r2SCAN meta-GGA gives Li3TaO4 [P2/c] a specific heat at constant volume at 298 K of 0.564 J/(g K).

r2SCAN meta-GGA predicts that Zr2V3Al [R-3m] has a max. atomic-sphere spin moment m_s of 1.35 μ_B.

GGA-PBEsol gives VFeCoAu [Pmmm] (remark: doubtful) a net magnetic moment μ of 0.24 μB/atom.

As measured, MnSiF6(H2O)6 (hexagonal) has a density of 1.9 g/cm³. r2SCAN+U+rVV10 predicts that MnSiF6·6H2O [P-3, No. 147] has an energy above hull (E_hull) of 0.0 meV per atom and a density of 2.01 g/cc.